Calculations on BaEu4Y4 (I4/mmm) with GGA-PBEsol yield a cell volume (Z = 2) of 624.5 Å³.